KInTe2 (I4/mcm) | AMSET without the carriers' screening of phonons (r2SCAN's bands fitted to HSE06's, with spin-orbit coupling) | fraction of electron scattering due to polar phonons in the pure crystal at 600 K 99 % | ratio of the maximum n-type power factor along the best axis to the worst-axis power factor at the same carrier concentration (AMSET, 600 K) 3.3 | AMSET power factor at 600 K and optimal electron doping along the most favourable axis 15.7 μW/(cm K²) | AMSET n-type conductivity at 600 K for n = 10¹⁹ cm⁻³ 53 S/cm | AMSET carrier mobility at an n-type doping level of 10¹⁹ cm⁻³ and T = 600 K 33 cm² V⁻¹ s⁻¹
GaAl3As4 (P-43m) | AMSET without the carriers' screening of phonons (r2SCAN's bands fitted to HSE06's, with spin-orbit coupling) | fraction of electron scattering due to polar phonons in the pure crystal at 600 K 96 % | ratio of the maximum n-type power factor along the best axis to the worst-axis power factor at the same carrier concentration (AMSET, 600 K) 1.0 | AMSET power factor at 600 K and optimal electron doping along the most favourable axis 32.5 μW/(cm K²) | AMSET n-type conductivity at 600 K for n = 10¹⁹ cm⁻³ 244 S/cm | AMSET carrier mobility at an n-type doping level of 10¹⁹ cm⁻³ and T = 600 K 152 cm² V⁻¹ s⁻¹
GaGe2SbTe6 (R3), temperature: 600, bands: hse06, carriers: electrons, doping: 19 | AMSET without the carriers' screening of phonons (r2SCAN's bands fitted to HSE06's, with spin-orbit coupling) | fraction of electron scattering due to polar phonons in the pure crystal at 600 K 89 % | polar optical phonon scattering rate of electrons in the pure crystal at 600 K 85.8 per ps | AMSET n-type conductivity at 600 K for n = 10¹⁹ cm⁻³ 57 S/cm | AMSET thermopower at n = 10¹⁹ cm⁻³ and T = 600 K -411 uV/K